A chemically disordered alloy of YGa$_{0.267}$Si$_{0.733}$ [Cmcm] was studied in r2SCAN, where its mean nearest neighbour distances (Si–Si) equals 2.50 Å, its mean nearest neighbour distances (Si–Ga) equals 2.53 Å and its mean nearest neighbour distances (Ga–Ga) equals 2.56 Å.

A chemically disordered alloy of Dy$_{0.5}$Gd$_{0.5}$VO$_{3}$ [Pnma] was studied in r2SCAN+U (remark: One of its two starts of the spins gave no result, and may have been far lower, so its energies are only upper limits), where its mean nearest neighbour distances (Gd–O) equals 2.45 Å and its mean nearest neighbour distances (Dy–O) equals 2.43 Å.

Within r2SCAN, a random alloy of CaRu0.75Rh0.25O3 [Pnma] is found to have a mean nearest neighbour distances (Ru–O) of 1.98 Å and a mean nearest neighbour distances (Rh–O) of 2.04 Å.